{"formula": "NiSbAs", "sg": "Pmn21", "xc": "r²SCAN", "real part of the dielectric constant at a wavelength of 633 nm": 6.0, "imaginary permittivity ε″ at 633 nm": 36}
{"formula": "SrAg6Zn2", "sg": "P4/mmm, tetragonal", "xc": "r²SCAN", "real part of the dielectric constant at a wavelength of 633 nm": -19, "imaginary permittivity ε″ at 633 nm": 8.1}